{"compound": "monoclinic Pd5Ag2", "space_group": "#15", "method": "DFT (r2SCAN)", "cell volume V (28 atoms) [Å³]": 436.6}
{"compound": "Mg3Zr12O2", "space_group": "P-3c1", "method": "DFT (r2SCAN)", "cell volume V [Å³]": 714.0, "number of atoms in the cell": 34}
{"compound": "rock-salt ZrN", "space_group": "Fm-3m", "method": "DFT (LDA)", "cell volume V [Å³]": 93.01, "number of atoms in the cell": 8}
{"compound": "trigonal ordered Sn1.5Si1.5Pb", "space_group": "#156", "method": "r2SCAN+rVV10", "cell volume V (8 atoms) [Å³]": 240.7}
{"compound": "tetragonal GeS2", "space_group": "#122", "method": "DFT (r2SCAN)", "cell volume V [Å³]": 291.4, "number of atoms in the cell": 12}
{"compound": "hexagonal BaIr2Al9", "space_group": "#191", "method": "DFT (r2SCAN)", "cell volume V (12 atoms) [Å³]": 233.2}
{"compound": "B1 HfN", "method": "DFT (PBE)", "cell volume V [Å³]": 92.54, "number of atoms in the cell": 8}
{"compound": "tetragonal Zr2Ag3", "space_group": "#129", "method": "DFT (PBEsol)", "cell volume V (Z = 2) [Å³]": 187.4}
{"compound": "tetragonal Ca2Ir2GaSi", "space_group": "#99", "method": "DFT (r2SCAN)", "cell volume V (6 atoms) [Å³]": 122.1}
{"compound": "triclinic ordered PtI0.5Br3.5", "space_group": "#1", "method": "HSE06+D3", "cell volume V (10 atoms) [Å³]": 262.2, "volume per atom [Å³]": 26.22}
{"compound": "monoclinic Hf2Se3Te", "space_group": "#6", "method": "MACE-MPA-0+D3(BJ) (machine-learned potential)", "cell volume V [Å³]": 154.0, "number of formula units Z": 1}
{"compound": "monoclinic Ge2SeTe", "space_group": "#11", "method": "rev-vdW-DF2", "cell volume V [Å³]": 202.5, "number of formula units Z": 2}
{"compound": "cubic Sc2GeO4", "space_group": "#227", "method": "hybrid DFT (HSE06)", "cell volume V [Å³]": 737.3, "number of atoms in the cell": 56}
{"compound": "rhombohedral CsRhSe2", "space_group": "#166", "method": "DFT (r2SCAN)", "cell volume V (hexagonal axes, Z = 3) [Å³]": 307.2, "volume per atom [Å³]": 25.60}
{"compound": "triclinic Zr4Ti7SbO24", "space_group": "#1", "method": "DFT (r2SCAN)", "cell volume V (72 atoms) [Å³]": 777.6}
{"compound": "Ti2AlC MAX phase", "method": "optPBE-vdW", "cell volume V (8 atoms) [Å³]": 112.7}
{"compound": "monoclinic Pb6SSeTe4", "space_group": "#8", "method": "r2SCAN+rVV10", "cell volume V (Z = 2) [Å³]": 767.1}
{"compound": "orthorhombic ZnMnO2", "space_group": "#26", "method": "r2SCAN+U", "cell volume V (8 atoms) [Å³]": 100.5}
{"compound": "spinel ZnTi2O4", "method": "DFT (PBEsol)", "cell volume V [Å³]": 596.7, "number of formula units Z": 8, "volume per atom [Å³]": 10.66}
{"compound": "tetragonal Na2Cd2AsP", "space_group": "#115", "method": "TPSS", "cell volume V [Å³]": 139.4, "number of formula units Z": 1, "volume per atom [Å³]": 23.23}
{"compound": "wurtzite CdSe", "space_group": "#186", "method": "hybrid DFT (HSE06)", "cell volume V [Å³]": 116.0, "number of atoms in the cell": 4}
{"compound": "Ge2BiSbSe5", "space_group": "Cm", "method": "DFT (PBEsol)", "cell volume V [Å³]": 465.3, "number of atoms in the cell": 18}
{"compound": "orthorhombic HfZrNb2O8", "space_group": "#25", "method": "DFT (PBEsol)", "cell volume V [Å³]": 127.4, "number of formula units Z": 1, "volume per atom [Å³]": 10.61}
{"compound": "orthorhombic Ba3GaS4Br", "space_group": "#62", "method": "r2SCAN+rVV10", "cell volume V [Å³]": 1009, "number of formula units Z": 4}